Computed values

1. NiRhAl₂ in P4/mmm: DFT (r2SCAN) DOS at the Fermi level 0.51 per eV per atom
2. Ca₃Pt₄Sn₄ in I-43m: DFT (r2SCAN) DOS at the Fermi level 0.49 per eV per atom
3. SrCoIrAs2 in I-4m2: DFT (r2SCAN) DOS at the Fermi level 0.43 per eV per atom
4. Y₆FeTe₂ in P-62m: r2SCAN+rVV10 DOS at the Fermi level 0.85 per eV per atom
5. YZr in Pmmn: DFT (r2SCAN) DOS at the Fermi level 1.11 per eV per atom
6. Ba₂Sn₂Sb₂P in C2/m: r2SCAN+rVV10 DOS at the Fermi level 0.27 per eV per atom
7. BaSrAuGe₃ in Fmmm: DFT (r2SCAN) DOS at the Fermi level 0.15 per eV per atom
8. Y3AlSi2 in Pnma: DFT (r2SCAN) DOS at the Fermi level 0.44 per eV per atom